r2SCAN gives amorphous SiO2/largely crystalline HfO2 with a layer of La-Li oxide containing 75% La and 25% Li (remark: a learned potential made the glass) a threshold shift of -0.738 V, an added thickness of 2.410 Å and an energy per cation from its crystalline oxide of -0.612 eV.
r2SCAN predicts that amorphous SiO2/largely crystalline HfO2 with a layer of Nb-Tb oxide containing 50% Nb and 50% Tb (remark: a learned potential made the glass) has a threshold shift of -0.138 V, an added thickness of 2.985 Å and an energy per cation from its crystalline oxide of -0.126 eV.
r2SCAN predicts that the amorphous SiO2/HfO2 interface modified by an oxide layer of 75 at.% Nb and 25 at.% Lu on a cation basis (remark: a learned potential made the glass) has a threshold shift of -0.070 V, an added thickness of 3.18 Å and an energy per cation from its crystalline oxide of 0.034 eV.
r2SCAN predicts that amorphous SiO2/largely crystalline HfO2 with a layer of B-Ag oxide containing 75% B and 25% Ag (remark: a learned potential made the glass) has a threshold shift of -0.613 V, an added thickness of 2.131 Å and an energy per cation from its crystalline oxide of 0.040 eV.